Simulation summary

Task: estimate the HSE12s result for orthorhombic Y<sub>7</sub>ScSi<sub>8</sub> (Pmm2) (middle pair) (remark: doubtful: it includes the strain energy of another functional's geometry).
Answer: pair interaction energy (negative = attractive) -0.044 eV

Q: What does r2SCAN give for Ta4Nb2Si2C7P (Cm) (middle pair) (remark: doubtful: the cells may differ in a second way, such as a distortion that only some of them made, so their differences needn't come from the stated change)?
A: The pair interaction energy (negative = attractive) is -2.033 eV.

Q: What does r2SCAN+rVV10 give for orthorhombic Ca<sub>4</sub>Ta<sub>4</sub>SO<sub>13</sub> (Pmm2) (middle pair) (remark: doubtful: it includes the strain energy of another functional's geometry)?
A: The pair interaction energy (negative = attractive) is -2.274 eV.